First-principles data

We ran r2SCAN on RhPt3 (Cmmm, No. 65) and found that its magnetic moment is 1.95 μB per formula unit.